compound	symmetry	functional	magnetic moment [μB/formula unit]
Cs6Au2I2Cl	C2/m	r2SCAN+rVV10	1.0
MnVO3	P-1	r2SCAN+U	0.00
chalcopyrite InAlAs2	I-42d	r2SCAN+rVV10	0.00
Ti4CBi2	I4/mmm	DFT (r2SCAN)	0.00